r2SCAN+rVV10 run on rhombohedral Bi (0001)/orthorhombic ZnSb (001) interface (remark: this method failed a lab check: work of separation) finished: interfacial work of separation = 0.369 J/m2
r2SCAN+rVV10 run on Os(0001) on PdCoO2(01−12) (delafossite structure) finished: interfacial work of separation = 2.45 J/m2, adhesion work (no more than twice the surface energy of the metal) = 2.45 J/m2, wetting angle = 109 deg, film–substrate separation = 1.96 Å
r2SCAN+rVV10 run on cubic TiN (100)/fcc Pb (111) interface finished: interfacial work of separation = 0.851 J/m2, smallest cross-interface atomic separation = 3.17 Å, work function of TiN minus that of Pb = -0.794 eV
r2SCAN+rVV10 run on AgMg(110) on WC-ended W2C(110) (ζ-Fe2N structure) finished: interfacial work of separation = 2.43 J/m2, adhesion work (no more than twice the surface energy of the metal) = 2.18 J/m2, wetting angle = 0 deg, film–substrate separation = 1.84 Å
r2SCAN+rVV10 run on orthorhombic PtGe (001)/orthorhombic Hf₃AlN (001) interface finished: interfacial work of separation = 3.31 J/m2, smallest cross-interface atomic separation = 2.43 Å, work function of PtGe minus that of Hf₃AlN = 0.73 eV
r2SCAN+rVV10 run on CuZn (110) coating on Al-terminated Nb₂AlC (0001) (211 MAX type) finished: interfacial work of separation = 2.88 J/m2, adhesion work (no more than twice the surface energy of the metal) = 2.88 J/m2, wetting angle = 39 deg, film–substrate separation = 2.16 Å
r2SCAN+rVV10 run on F-43m BP(110) on P3121 BeF2(10-11) finished: interfacial work of separation = 0.55 J/m2, smallest cross-interface atomic separation = 1.56 Å, interfacial dipole shift = -0.33 eV
r2SCAN+rVV10 run on cubic TiN (100)/rock-salt MgO (100) interface (remark: this method failed a lab check: work of separation) finished: interfacial work of separation = 2.51 J/m2
r2SCAN+rVV10 run on L10 MnPt (110)/β-MoTe₂ (001) interface finished: interfacial work of separation = 1.31 J/m2, smallest cross-interface atomic separation = 2.62 Å, work function of MnPt minus that of MoTe₂ = -0.25 eV
r2SCAN+rVV10 run on TiAl (101) coating on BaO-terminated BaZrO₃ (001) (cubic perovskite type) (remark: this method failed a lab check: a work of adhesion's change between two substrates) finished: interfacial work of separation = 0.900 J/m2, adhesion work (no more than twice the surface energy of the metal) = 0.900 J/m2, wetting angle = 124 deg
r2SCAN+rVV10 run on tetragonal TmOI (001)/orthorhombic SrH₂ (001) interface finished: interfacial work of separation = 0.222 J/m2, smallest cross-interface atomic separation = 3.10 Å, interfacial dipole shift = -0.448 eV
r2SCAN+rVV10 run on paraelectric BaAl₂O₄ (0001)/monoclinic HfSe₃ (001) interface finished: interfacial work of separation = 0.38 J/m2, smallest cross-interface atomic separation = 2.73 Å, interfacial dipole shift = 0.59 eV